First-principles data

## Cu1 Sn1 [Cmcm]
DFT-r2SCAN results
conventional cell volume (8 atoms): 145.5 Å³

## Cu1 P1 Sr1 [P6₃/mmc]
DFT-PBEsol results
conventional cell volume: 120.9 Å³
number of formula units Z: 2
volume per atom: 20.15 Å³

## Bi1 Rb1 Te2 [R3̄m]
WC results
conventional cell volume (hexagonal axes, 12 atoms): 452.7 Å³

## cementite (iron carbide)
r²SCAN+rVV10 results
conventional cell volume (Z = 4): 152.5 Å³

## palmierite-type barium orthovanadate
B3LYP results
conventional cell volume (hexagonal axes): 643.9 Å³
number of atoms in the cell: 39

## Mg2 O6 Si1 Sn1 [R3]
rigid-ion Morse (force field) results
conventional cell volume (hexagonal axes): 309.5 Å³
number of formula units Z: 3

## ordered Sn₀.₅Si₀.₅O₂ [Cmmm]
PBEsol+U results
conventional cell volume: 119.1 Å³
number of atoms in the cell: 12

## Ca5 N2 S2 [C2/m]
DFT-r2SCAN results
conventional cell volume (18 atoms): 371.5 Å³

## Cd5 S1 Se4 [I4̄]
DFT-PBEsol results
conventional cell volume: 547.8 Å³
number of formula units Z: 2

## AgInTe2 [I-42d]
DFT-r2SCAN results
conventional cell volume: 545.1 Å³
number of formula units Z: 4

## H2 O2 Se2 Zn3 [Fdd2]
r²SCAN+rVV10 results
conventional cell volume: 1083 Å³
number of atoms in the cell: 72

## Hf2 Mo1 O7 [P2₁]
r²SCAN+rVV10 results
conventional cell volume: 470.8 Å³
number of atoms in the cell: 40

## Au2 Ge1 S3 [Fdd2]
PET-OMat-S (machine-learned potential) results
conventional cell volume (Z = 16): 2250 Å³

## S4 Se2 Sn3 [C2/m]
rev-vdW-DF2 results
conventional cell volume: 436.6 Å³
number of atoms in the cell: 18

## Al1 Co1 Hf1 Ru1 [Imm2]
PET-OMat-S (machine-learned potential) results
conventional cell volume (Z = 2): 116.1 Å³
volume per atom: 14.51 Å³

## Ni1 Re2 Sn3 [Cmmm]
DFT-PBEsol results
conventional cell volume (12 atoms): 229.0 Å³

## Al3 Ga2 Sr3 [P6₃/mmc]
DFT-r2SCAN results
conventional cell volume: 406.7 Å³
number of atoms in the cell: 16

## Bi3 Na3 Se8 U1 [R3̄m]
r²SCAN+rVV10 results
conventional cell volume (hexagonal axes, Z = 3): 1262 Å³

## Mo1 W2 [Cmme]
PET-MAD-S 1.6 (machine-learned potential) results
conventional cell volume: 190.9 Å³
number of atoms in the cell: 12

## Ga4Sb3As [P-43m]
SevenNet-0 (machine-learned potential) results
conventional cell volume: 227.2 Å³
number of atoms in the cell: 8
volume per atom: 28.40 Å³

## Bi2O2S [Pnnm]
r²SCAN+rVV10 results
conventional cell volume (10 atoms): 176.0 Å³
volume per atom: 17.60 Å³

## MnSn [P213]
PET-OMat-S (machine-learned potential) results
conventional cell volume: 144.8 Å³
number of atoms in the cell: 8

## Te [P3221]
PBEsol+D3(BJ) results
conventional cell volume (9 atoms): 272.9 Å³

## O8 P2 Pu1 Sr1 [C2/m]
DFT-r2SCAN results
conventional cell volume (24 atoms): 340.8 Å³

## PdTi4Se8 [R-3m]
DFT-r2SCAN results
conventional cell volume (hexagonal axes, Z = 3): 865.8 Å³

## Al3 Si1 Ta2 [Fmmm]
DFT-HSE06 results
conventional cell volume: 481.8 Å³
number of formula units Z: 4

## InVO4 [Cmcm]
r²SCAN+rVV10 results
conventional cell volume: 320.2 Å³
number of atoms in the cell: 24

## SrSn2Se5 [C2/c]
DFT-r2SCAN results
conventional cell volume (Z = 4): 926.4 Å³

## ordered YAl₀.₇₅Ga₀.₂₅O₃ [P1̄]
HISS results
conventional cell volume: 204.7 Å³
number of atoms in the cell: 20

## NaTl (sodium thallide) [Fd3̄m]
DFT-r2SCAN results
conventional cell volume: 420.0 Å³
number of atoms in the cell: 16

## Ca2 Ge4 Mg3 Pb2 Se16 Tl2 [I4̄2d]
DFT-HSE06 results
conventional cell volume: 3180 Å³
number of formula units Z: 4
volume per atom: 27.41 Å³

## B11 TiAu [P4/nmm]
DFT-PBEsol results
conventional cell volume: 65.72 Å³
number of formula units Z: 2